Computed values

We ran LDA on ordered Cu₂Sn₀.₅Ge₀.₅Te₃ (Cm, no. 8) (+0.5% uniaxial strain along [010]) and found that its electronic density of states near the Fermi level (within about 0.4 eV) is 0.234 states/eV per atom.

When BaPt₂CuAgAu (Cccm, no. 66) (1 + 1 superlattice) is calculated with r²SCAN+rVV10, the electronic density of states near the Fermi level (within about 0.4 eV) is 0.353 states/eV per atom.

When a neutral La interstitial in La3IrPd2Sn3 (P-62m) (27-atom cell) is calculated with r2SCAN, the electronic density of states near the Fermi level (within about 0.4 eV) is 0.439 states/eV per atom.

We ran r²SCAN+rVV10 on O incorporated on the N sublattice (O(N)) in Ba₄N₂F (R3̄m, no. 166) (1 in 8) and found that its electronic density of states near the Fermi level (within about 0.4 eV) is 0.293 states/eV per atom.

When Sc₃NiZn₂ (P2/m, no. 10) is calculated with r2SCAN, the electronic density of states near the Fermi level (within about 0.4 eV) is 0.666 states/eV per atom, the Hill shear modulus is 46.31 GPa, the Hill Young's modulus E_H is 118.9 GPa, the Poisson's ratio (Hill) is 0.283, the longitudinal acoustic velocity (polycrystalline average) is 5.457 km/s and the aggregate shear-wave velocity V_S is 3.000 km/s.

When VB₂ (vanadium diboride) (P3̄m1, no. 164) is calculated with LDA, the electronic density of states near the Fermi level (within about 0.4 eV) is 0.411 states/eV per atom.

When VMo3Cu4Al4 (I4mm) (at 4 GPa) is calculated with LDA, the electronic density of states near the Fermi level (within about 0.4 eV) is 0.488 states/eV per atom.

We ran HSE12 on Ca4Co8Ga11Ge (Imm2) and found that its electronic density of states near the Fermi level (within about 0.4 eV) is 0.334 states/eV per atom.